Calculated properties

Formula, Symmetry, Theory, Remark, Net moment per formula unit [μB]
hexagonal Mn5Ga3B, P63/mcm, DFT-PBE, another spin order may be lower, 11.74